[r²SCAN+rVV10 with dielectric-dependent hybrid r²SCAN band edges] cubic InP(110) on a cubic Ge(110) substrate: VBM of InP relative to Ge = -0.93 eV; vs experiment: the interface of Ge with InP: valence band offset = 0.64 eV (Ge's edge is the higher, (110) face, amorphous Ge on InP(110), photoemission)